DFT results

GeO5Sm2 in P21/c, no. 14 was studied in DFT-r2SCAN, where its unit-cell volume (32 atoms) equals 446.1 Å³. silver zirconium bromide (Ag2ZrBr6) in R-3, no. 148 was studied in r2SCAN+rVV10, where its unit-cell volume (hexagonal axes) equals 764.4 Å³ and its number of formula units Z equals 3. Br4H2KTl in I422, no. 97 was studied in B3LYP, where its unit-cell volume equals 496.5 Å³ and its number of atoms in the cell equals 16. Within DFT-PBEsol, hafnium tantalum nitride (Hf3TaN) in Pm-3m, no. 221 is found to have a unit-cell volume (Z = 1) of 85.46 Å³. Within GFN1-xTB (tight binding), indium gallium phosphide (InGa3P4) in Pm-3m, no. 221 is found to have a unit-cell volume (8 atoms) of 150.0 Å³. Within DFT-r2SCAN, the Fe-Co compound Fe5Co in P2/m, no. 10 is found to have a unit-cell volume of 69.18 Å³, a number of atoms in the cell of 6 and a volume per atom of 11.53 Å³. Within DFT-PBE, AsBa2BiCd2F2 in P4mm, no. 99 is found to have a unit-cell volume of 206.5 Å³, a number of atoms in the cell of 8 and a volume per atom of 25.81 Å³. GdO28Si8Y7 in P1, no. 1 was studied in DFT-r2SCAN, where its unit-cell volume (44 atoms) equals 568.0 Å³. NbP in I41md was studied in PET-OMAD-S (machine-learned potential), where its unit-cell volume (8 atoms) equals 124.6 Å³. Cu7TlP16 in P1 was studied in DFT-r2SCAN, where its unit-cell volume (Z = 1) equals 423.1 Å³. Within DFT-PBEsol, L21 Co2CrSi is found to have a unit-cell volume (16 atoms) of 172.5 Å³. Within DFT-PBE, the Au-Ag-Sn compound AuAg2Sn in Amm2, no. 38 is found to have a unit-cell volume (Z = 4) of 311.6 Å³ and a volume per atom of 19.48 Å³. CNNb2Ta2 in Pm, no. 6 was studied in PET-OMAD-S (machine-learned potential), where its unit-cell volume (6 atoms) equals 80.84 Å³ and its volume per atom equals 13.47 Å³. Br2Cs5O2Rb in I4/mmm, no. 139 was studied in DFT-PBE, where its unit-cell volume equals 796.2 Å³ and its number of atoms in the cell equals 20. BiGa2N12Sc8Y in C2/m, no. 12 was studied in DFT-r2SCAN, where its unit-cell volume (48 atoms) equals 570.6 Å³. Within DFT-HSE06, cesium zinc tin silicide (Cs4Zn2SnSi) in Amm2, no. 38 is found to have a unit-cell volume of 671.1 Å³ and a number of formula units Z of 2. Within DFT-PBEsol, GaInPSb in R3m, no. 160 is found to have a unit-cell volume (hexagonal axes) of 324.7 Å³, a number of formula units Z of 3 and a volume per atom of 27.05 Å³. GeSc2SeTe3 in R3m, no. 160 was studied in vdW-DF2, where its unit-cell volume (hexagonal axes, Z = 3) equals 682.8 Å³ and its volume per atom equals 32.51 Å³. Within PBE+D3(BJ), δ-GaSe in P63mc is found to have a unit-cell volume (Z = 8) of 391.7 Å³ and a volume per atom of 24.48 Å³. Within r2SCAN+rVV10, barium rhodium phosphide (Ba2RhP) in Amm2, no. 38 is found to have a unit-cell volume of 226.2 Å³, a number of atoms in the cell of 8 and a volume per atom of 28.28 Å³. Within DFT-PBEsol, barium lead telluride (BaPb4Te5) in Immm, no. 71 is found to have a unit-cell volume (Z = 2) of 702.9 Å³. TiN in Pm-3m was studied in SCAN (remark: doubtful: the cell isn't fully relaxed), where its unit-cell volume equals 69.50 Å³, its number of atoms in the cell equals 6 and its volume per atom equals 11.58 Å³. AtHOPb in Pnma, no. 62 was studied in DFT-r2SCAN, where its unit-cell volume (Z = 4) equals 372.2 Å³ and its volume per atom equals 23.26 Å³. IrAl5 in I4/mcm was studied in DFT-PBE, where its unit-cell volume (Z = 4) equals 404.6 Å³ and its volume per atom equals 16.86 Å³.